Simulation summary

* In$_4$Se$_3$S (Pm): r²SCAN+D3(BJ) volume of the unit cell 460.7 Å³, number of formula units Z 2
* LaAuO$_3$ (R-3c): r²SCAN+D3(BJ) volume of the unit cell (hexagonal axes) 412.6 Å³, number of formula units Z 6
* Sn3SbAs2 (P-3m1): r²SCAN+rVV10 volume of the unit cell (6 atoms) 150.7 Å³
* LiScS$_2$ (R-3m): optB88-vdW volume of the unit cell (hexagonal axes, 12 atoms) 215.9 Å³, volume per atom 17.99 Å³